First-principles data

Zr₄AgSi₄ (space group C2/m); DFT-r2SCAN; shortest Si–Si distance 2.39 Å; dNN(Ag–Si) 2.52 Å; dNN(Zr–Si) 2.73 Å
Sr₃La₃Si₄ (space group Amm2); DFT-r2SCAN; shortest Si–Si distance 2.41 Å; dNN(La–Si) 3.22 Å; dNN(Sr–Si) 3.23 Å
YHfGe4 (space group Amm2); DFT-r2SCAN; shortest Ge–Ge distance 2.52 Å; dNN(Hf–Ge) 2.80 Å; dNN(Y–Ge) 2.92 Å
Ba3AgRu2O9 (space group P-3m1); DFT-r2SCAN; dNN(Ru–O) 1.87 Å; dNN(Ag–O) 2.27 Å; dNN(Ba–O) 2.84 Å
Ti₅VGa₂ (space group P4̄m2); DFT-r2SCAN; shortest Ti–Ti distance 2.50 Å; dNN(Ti–V) 2.51 Å; dNN(Ti–Ga) 2.78 Å
thorium nitride bromide (ThNBr) (space group P4/nmm); r2SCAN+rVV10; dNN(Th–N) 2.35 Å; dNN(Th–Br) 3.32 Å
LaPdIn (space group Pnma); DFT-r2SCAN; dNN(Pd–In) 2.81 Å; dNN(La–Pd) 2.93 Å
Sr2CaPt4Ge3 (space group P-4m2); DFT-r2SCAN; dNN(Pt–Ge) 2.46 Å; dNN(Ca–Pt) 2.77 Å; dNN(Sr–Pt) 3.32 Å
Sr₂YCu₂CrO₈ (space group P4/mmm); r2SCAN+U; dNN(Cr–O) 1.75 Å; dNN(Cu–O) 1.93 Å; dNN(Y–O) 2.40 Å; dNN(Sr–O) 2.73 Å
C₃H₃AgN₂O₃S (space group P2₁/c); r2SCAN+rVV10; dNN(Ag–O) 2.36 Å
Zr₄ON₃ (space group Cmmm); DFT-r2SCAN; dNN(Zr–N) 2.22 Å; dNN(Zr–O) 2.37 Å
HfZrPt (space group Pnma); DFT-r2SCAN; dNN(Hf–Pt) 2.68 Å; dNN(Zr–Pt) 2.74 Å
Sb₃SeBr₇ (space group P3m1); r2SCAN+rVV10; dNN(Sb–Se) 2.75 Å; dNN(Sb–Br) 2.82 Å
Fr₂LiMoBr₆ (space group Fm3̄m); r2SCAN+U+rVV10; dNN(Mo–Br) 2.63 Å; dNN(Li–Br) 2.76 Å; dNN(Fr–Br) 3.82 Å
Ba₃GeS₅ (space group Pnma); r2SCAN+rVV10; dNN(Ge–S) 2.18 Å; dNN(Ba–S) 3.04 Å
Rb₃GaCr₂Cl₉ (space group P3̄m1); r2SCAN+U+rVV10; dNN(Cr–Cl) 2.45 Å; dNN(Ga–Cl) 2.56 Å; dNN(Rb–Cl) 3.52 Å
Y₂Pt₃GeSi₄ (space group P4̄m2); DFT-r2SCAN; dNN(Pt–Si) 2.35 Å; dNN(Ge–Si) 2.50 Å; dNN(Y–Si) 3.20 Å
CsRb₃Cu₂P₂ (space group Pm); r2SCAN+rVV10; dNN(Cu–P) 2.22 Å; dNN(Rb–Cu) 3.47 Å; dNN(Rb–P) 3.47 Å; dNN(Cs–Cu) 3.53 Å
SrGa₃Ge (space group I4mm); DFT-r2SCAN; dNN(Ga–Ge) 2.53 Å; shortest Ga–Ga distance 2.61 Å; dNN(Sr–Ga) 3.41 Å
Ba₈Pd₂PtIn (space group P2/m); DFT-r2SCAN; dNN(Ba–Pt) 3.11 Å; dNN(Ba–Pd) 3.19 Å; dNN(Ba–In) 3.47 Å
Y₂PdCu₃Al₄ (space group P4̄m2); DFT-r2SCAN; dNN(Cu–Al) 2.40 Å; dNN(Pd–Al) 2.47 Å; dNN(Y–Cu) 3.14 Å
Ru₂GaAl (space group P4/mmm); DFT-r2SCAN; dNN(Ru–Al) 2.59 Å; dNN(Ru–Ga) 2.59 Å
NbPdZn (space group Cmcm); DFT-r2SCAN; shortest Nb–Nb distance 2.66 Å; dNN(Pd–Zn) 2.67 Å
Hg2PBr (space group Pmma); r2SCAN+rVV10; dNN(Hg–P) 2.41 Å; dNN(Hg–Br) 2.77 Å
Tl4Y3NpTe8 (space group R-3m); r2SCAN+rVV10; dNN(Y–Te) 3.09 Å; dNN(Np–Te) 3.14 Å; dNN(Tl–Te) 3.40 Å
C₁₆H₂₀FeLiN (space group P1̄); r2SCAN+rVV10; dNN(C–H) 1.08 Å; shortest C–C distance 1.43 Å; dNN(C–N) 1.46 Å; dNN(Fe–C) 1.99 Å; dNN(Li–N) 2.06 Å
Hf3NiPt2Al3 (space group P-62m); DFT-r2SCAN; dNN(Ni–Al) 2.46 Å; dNN(Pt–Al) 2.72 Å; dNN(Hf–Pt) 2.78 Å
Rb₃Ba₂PuO₆ (space group C2/m); r2SCAN+U; dNN(Pu–O) 2.18 Å; dNN(Ba–O) 2.70 Å; dNN(Rb–O) 2.85 Å
Sr2CaAuN (space group P4/mmm); r2SCAN+rVV10; dNN(Ca–N) 2.38 Å; dNN(Sr–N) 2.58 Å; dNN(Sr–Au) 3.51 Å
CsU2O4F5 (space group Cmcm); DFT-r2SCAN; dNN(U–O) 1.77 Å; dNN(U–F) 2.28 Å; dNN(Cs–F) 3.17 Å
HoAgSn (space group P6₃mc); DFT-r2SCAN; dNN(Ag–Sn) 2.80 Å; dNN(Ho–Ag) 3.02 Å
Mn₂AgAl₃ (space group P4/mmm); DFT-r2SCAN; dNN(Mn–Al) 2.63 Å; shortest Ag–Ag distance 2.81 Å